{"formula": "Ga3Bi", "sg": "P63/mmc", "case": "Sb substituting for Bi, 1 in 6", "xc": "rMS-RPBEl", "remark": "doubtful", "electronic DOS in a window of about ±0.4 eV centered on the Fermi energy [states/eV per atom]": 0.416}
{"formula": "VSiC2", "sg": "P3m1", "case": "+0.5% uniaxial strain along [11-20]", "xc": "r²SCAN+D3(BJ)-ATM", "electronic DOS in a window of about ±0.4 eV centered on the Fermi energy [states/eV per atom]": 0.357}
{"formula": "tetragonal FeCoS2", "sg": "P-4m2", "xc": "r²SCAN", "electronic DOS in a window of about ±0.4 eV centered on the Fermi energy [states/eV per atom]": 0.485}
{"formula": "Ti3CoIr2Al6", "sg": "Cmmm", "xc": "vdW-DF", "electronic DOS in a window of about ±0.4 eV centered on the Fermi energy [states/eV per atom]": 0.664}